At the HSE06 hybrid DFT level, the (Va_O–C_N) defect complex in sinoite (Si2N2O) shows a charge-state transition level (+1/+2) referenced to the VBM of 0.58 eV, a charge-state transition level (+1/+2) under the CBM of 6.03 eV, a charge-state transition level (0/+1) referenced to the VBM of 1.90 eV, a charge-state transition level (0/+1) under the CBM of 4.71 eV, a charge-state transition level (−1/0) referenced to the VBM of 2.68 eV and a charge-state transition level (−1/0) under the CBM of 3.93 eV.
According to HSE06 hybrid DFT, the point defect S_i in CaCu2S2 (#164) (remark: further charges may be stable) has a charge-state transition level (−2/0) referenced to the VBM of 1.78 eV and a charge-state transition level (−2/0) under the CBM of 0.64 eV.